First-principles data

orthorhombic CaTa2O4 (space group No. 25) by r²SCAN → unit-cell volume (Z = 1) 86.94 Å³
tetragonal Zr3MoC4 (space group No. 139) by MS1 → unit-cell volume 195.8 Å³, number of atoms in the cell 16
Li2Ti2O5 (space group Ccc2) by GGA-PBE → unit-cell volume 511.6 Å³, number of atoms in the cell 36
Cu5Co7 (space group P3m1) by r²SCAN → unit-cell volume (Z = 1) 133.5 Å³